Calculated properties

Calculations on Hg<sub>3</sub>Te<sub>2</sub>S (space group #44) with r2SCAN+rVV10 yield a nearest neighbours (Hg–S) of 2.54 Å and a nearest neighbours (Hg–Te) of 2.81 Å.
Calculations on NaV2O5 (space group Pmmn) with r2SCAN+U yield a nearest neighbours (V–O) of 1.61 Å and a nearest neighbours (Na–O) of 2.44 Å.
Calculations on FrGdMo<sub>2</sub>O<sub>8</sub> (space group #164) with r2SCAN+U yield a nearest neighbours (Mo–O) of 1.72 Å, a nearest neighbours (Gd–O) of 2.28 Å and a nearest neighbours (Fr–O) of 3.36 Å.
With r2SCAN meta-GGA, we obtain for Rb<sub>3</sub>LaV<sub>2</sub>O<sub>8</sub> (space group #11) a nearest neighbours (V–O) of 1.68 Å, a nearest neighbours (La–O) of 2.40 Å and a nearest neighbours (Rb–O) of 2.73 Å.
Calculations on SrMnN<sub>3</sub> (space group #63) with r2SCAN meta-GGA yield a nearest neighbours (N–N) of 1.26 Å, a nearest neighbours (Mn–N) of 1.76 Å and a nearest neighbours (Sr–N) of 2.67 Å.
Calculations on HfMnAu<sub>4</sub> (space group #123) with r2SCAN meta-GGA yield a nearest neighbours (Au–Au) of 2.79 Å, a nearest neighbours (Mn–Au) of 2.83 Å and a nearest neighbours (Hf–Au) of 2.87 Å.
Calculations on Rb<sub>5</sub>KBr<sub>6</sub> (space group #12) with r2SCAN+rVV10 yield a nearest neighbours (K–Br) of 3.33 Å and a nearest neighbours (Rb–Br) of 3.40 Å.
Calculations on Cs<sub>3</sub>GeAsSe<sub>5</sub> (space group #14) with r2SCAN+rVV10 yield a nearest neighbours (Ge–Se) of 2.30 Å, a nearest neighbours (As–Se) of 2.31 Å and a nearest neighbours (Cs–Se) of 3.55 Å.
Calculations on GeVTe<sub>6</sub> (space group #12) with r2SCAN+rVV10 yield a nearest neighbours (Ge–V) of 2.58 Å, a nearest neighbours (Ge–Te) of 2.73 Å, a nearest neighbours (Te–Te) of 2.75 Å and a nearest neighbours (V–Te) of 2.77 Å.
With r2SCAN+rVV10, we obtain for Cs<sub>8</sub>AuCl<sub>3</sub> (space group #12) a nearest neighbours (Cs–Cl) of 3.49 Å and a nearest neighbours (Cs–Au) of 3.55 Å.
With r2SCAN meta-GGA, we obtain for Ni<sub>6</sub>PdAl (space group #123) a nearest neighbours (Ni–Al) of 2.48 Å, a nearest neighbours (Ni–Ni) of 2.48 Å and a nearest neighbours (Ni–Pd) of 2.53 Å.
Calculations on C12H20OS4 (space group P-1) with r2SCAN+rVV10 yield a nearest neighbours (C–H) of 1.08 Å, a nearest neighbours (C–C) of 1.34 Å, a nearest neighbours (O–S) of 1.50 Å, a nearest neighbours (C–S) of 1.75 Å and a nearest neighbours (S–S) of 2.05 Å.
With r2SCAN+rVV10, we obtain for rhombohedral USc3Na3Se8 (space group R-3m, no. 166) a nearest neighbours (Sc–Se) of 2.72 Å, a nearest neighbours (U–Se) of 2.83 Å and a nearest neighbours (Na–Se) of 2.97 Å.
With r2SCAN meta-GGA, we obtain for ScRu<sub>2</sub>Sn<sub>2</sub> (space group #59) a nearest neighbours (Ru–Sn) of 2.69 Å and a nearest neighbours (Sc–Ru) of 2.77 Å.
Calculations on Mo<sub>2</sub>GaC (space group #160) with r2SCAN meta-GGA yield a nearest neighbours (Mo–C) of 2.11 Å and a nearest neighbours (Mo–Ga) of 2.73 Å.
Calculations on Sr<sub>8</sub>In<sub>2</sub>P (space group #12) with r2SCAN meta-GGA yield a nearest neighbours (Sr–P) of 3.02 Å and a nearest neighbours (Sr–In) of 3.35 Å.
Calculations on MgIr<sub>2</sub>Zn (space group #12) with r2SCAN meta-GGA yield a nearest neighbours (Ir–Zn) of 2.62 Å and a nearest neighbours (Mg–Ir) of 2.68 Å.
Calculations on Y<sub>4</sub>CNSe<sub>2</sub> (space group #10) with r2SCAN meta-GGA yield a nearest neighbours (Y–C) of 2.51 Å, a nearest neighbours (Y–N) of 2.52 Å and a nearest neighbours (Y–Se) of 2.89 Å.
Calculations on Ca<sub>2</sub>Pd<sub>4</sub>InSn<sub>3</sub> (space group #115) with r2SCAN meta-GGA yield a nearest neighbours (Pd–Sn) of 2.60 Å, a nearest neighbours (Pd–In) of 2.71 Å and a nearest neighbours (Ca–Sn) of 3.42 Å.
With r2SCAN+rVV10, we obtain for K<sub>3</sub>Tm<sub>2</sub>BiTe<sub>6</sub> (space group #12) a nearest neighbours (Tm–Te) of 3.06 Å, a nearest neighbours (Bi–Te) of 3.13 Å and a nearest neighbours (K–Te) of 3.44 Å.
With r2SCAN meta-GGA, we obtain for Ca<sub>7</sub>Sn<sub>3</sub>O<sub>2</sub> (space group #65) a nearest neighbours (Ca–O) of 2.38 Å and a nearest neighbours (Ca–Sn) of 3.31 Å.
Calculations on Fe<sub>6</sub>IrPt (space group #123) with r2SCAN meta-GGA yield a nearest neighbours (Fe–Ir) of 2.54 Å, a nearest neighbours (Fe–Fe) of 2.56 Å and a nearest neighbours (Fe–Pt) of 2.57 Å.
Calculations on ScPtP (space group #187) with r2SCAN meta-GGA yield a nearest neighbours (Pt–P) of 2.32 Å and a nearest neighbours (Sc–Pt) of 2.95 Å.
Calculations on Ca2AgZn3Ge4 (space group P-4m2) with r2SCAN meta-GGA yield a nearest neighbours (Zn–Ge) of 2.41 Å, a nearest neighbours (Ag–Ge) of 2.61 Å and a nearest neighbours (Ca–Ge) of 3.21 Å.
Calculations on CeHf<sub>7</sub>O<sub>16</sub> (space group #2) with r2SCAN meta-GGA yield a nearest neighbours (Hf–O) of 2.02 Å and a nearest neighbours (Ce–O) of 2.16 Å.
With r2SCAN meta-GGA, we obtain for Ca2NiPt4Sn3 (space group P-4m2) a nearest neighbours (Pt–Sn) of 2.60 Å, a nearest neighbours (Ni–Pt) of 2.65 Å and a nearest neighbours (Ca–Pt) of 3.12 Å.
Calculations on Sr<sub>2</sub>Ag<sub>3</sub>Zn<sub>4</sub>Al (space group #115) with r2SCAN meta-GGA yield a nearest neighbours (Ag–Zn) of 2.63 Å, a nearest neighbours (Zn–Al) of 2.63 Å and a nearest neighbours (Sr–Zn) of 3.36 Å.
Calculations on Rh<sub>3</sub>PtSi<sub>2</sub> (space group #26) with r2SCAN meta-GGA yield a nearest neighbours (Rh–Si) of 2.34 Å and a nearest neighbours (Pt–Si) of 2.48 Å.
With r2SCAN meta-GGA, we obtain for YPd<sub>4</sub>Al<sub>8</sub> (space group #139) a nearest neighbours (Pd–Al) of 2.59 Å, a nearest neighbours (Al–Al) of 2.67 Å and a nearest neighbours (Y–Al) of 3.06 Å.
With r2SCAN meta-GGA, we obtain for LaCeOs<sub>2</sub>As<sub>2</sub>O<sub>2</sub> (space group #99) a nearest neighbours (Ce–O) of 2.35 Å, a nearest neighbours (La–O) of 2.40 Å and a nearest neighbours (Os–As) of 2.44 Å.
With r2SCAN meta-GGA, we obtain for Y<sub>3</sub>Pt<sub>2</sub>Ge<sub>4</sub> (space group #12) a nearest neighbours (Pt–Ge) of 2.41 Å, a nearest neighbours (Y–Pt) of 3.09 Å and a nearest neighbours (Y–Ge) of 3.10 Å.
With r2SCAN+U, we obtain for Na3Cu(CO3)(PO4) (space group P21/m) a nearest neighbours (C–O) of 1.27 Å, a nearest neighbours (P–O) of 1.52 Å, a nearest neighbours (Cu–O) of 1.94 Å and a nearest neighbours (Na–O) of 2.24 Å.